DFT results

Formula; Symmetry; Functional; Remark; Result
Ru2CrGa; P4/mmm; r2SCAN; metallic, and in good metals electrons carry most of the heat; "Pugh's ratio B/G 1.79; longitudinal wave speed cL 6.39 km/s; transverse speed of sound 3.62 km/s; average sound speed v_avg 4.02 km/s; Debye temperature θD 506 K; minimum lattice thermal conductivity 1.4 W/m·K"
melt-quenched amorphous Si0.3Al0.29Ge0.23B0.18O1.765; -; r2SCAN; a learned potential made the glass; static k value 5.050
K2S6Sc2Zr; C2/m; r2SCAN+rVV10; -; bulk elastic modulus 45 GPa
InIrLi2; I4/mmm; r2SCAN; -; formation energy per atom -0.26 eV atom⁻¹